Computed values

compound; symmetry; functional; computed excess of the least direct gap over the band gap in GLLB-SC [eV]
zinc-blende GeSi; -; GLLB-SC; 1.33
CsAg3TiS4; P-43m; GLLB-SC; 0.68
scheelite-type lead tungstate; I4_1/a; GLLB-SC; 0.12
chalcopyrite BeSiAs2; -; GLLB-SC; 0.00